Computed values

Crystal; Symmetry; Theory; Unit-cell volume (20 atoms) [Å³]
Ca2FeCrO6; No. 14; r2SCAN+U; 215.6